VTlF3 (Pm-3m) by PBEsol+U => net moment 0.00 μB per formula unit
TiAs (P-6m2) by LAK (remark: another spin order may be lower) => total magnetic moment 0.92 μB/formula unit
PuCoC2 (Amm2) by r2SCAN+SOC (remark: other calculations of this phase find no net moment) => net magnetic moment 4.61 μB/formula unit
Sr2CoWO6 (P21/c) by r2SCAN+U => total magnetic moment 0.00 μB per formula unit
LuTe (P-6m2) by r2SCAN meta-GGA => net magnetic moment 0.79 μB per formula unit
VTcCl6 (P-1) by r2SCAN+U+rVV10 => net magnetic moment 6.0 μB per formula unit
V3Mn2ReCo3Pt3 (P-1) by DFT (PBEsol) (remark: doubtful; another spin order may be lower) => magnetic moment 3.25 μB/formula unit
GeIBr (Pmmn) by optB86b-vdW => magnetic moment per formula unit 0.00 μB
TiFeCo2Al2 (P3m1) by r2SCAN meta-GGA => net magnetic moment 0.00 μB/formula unit
Sr6SnO8 (Fm-3m) by HSE06 hybrid DFT => total spin moment per formula unit 0.00 μB
FeRh6Ir (P4/mmm) by r2SCAN meta-GGA => magnetic moment 0.00 μB/formula unit
Ra2BaWO6 (I4/m) by r2SCAN meta-GGA => net magnetic moment per formula unit 0.00 μB
MgIn (P4/mmm) by r2SCAN+rVV10 => total magnetic moment 0.00 μB/formula unit
CaNiO2Cl (Cmcm) by r2SCAN+U (remark: the magnetic order is undecided) => net magnetic moment 0.00 μB/formula unit
MoVS4 (P-6m2) by r2SCAN meta-GGA => net magnetic moment 0.96 μB/formula unit
Nb2OS2 (I4/mmm) by r2SCAN+rVV10 => total spin moment per formula unit 0.00 μB
CdCo3Mn4O12 (Im-3) by r2SCAN meta-GGA (remark: another spin order may be lower) => total spin moment 20.98 μB per formula unit
Zn2(BF4)As (C2) by r2SCAN+rVV10 => net magnetic moment 0.00 μB/formula unit
TiO2(B) by r2SCAN+U => magnetic moment per formula unit 0.00 μB
BaCd2As2 (I4/mmm) by r2SCAN meta-GGA => total spin moment per formula unit 0.00 μB
cubic RbCdF3 (Pm-3m) by PBE0 => magnetic moment per formula unit 0.00 μB
Pr2Pt2O7 (Fd-3m) by r2SCAN+rVV10 (remark: 4f moments left out) => magnetic moment per formula unit 0.00 μB
S4O7Cl6 (C2) by r2SCAN+D4 => total spin moment per formula unit 0.00 μB
Cu2Cd5InS8 (Pm) by r2SCAN meta-GGA (remark: the magnetic order is undecided) => magnetic moment 0.6 μB per formula unit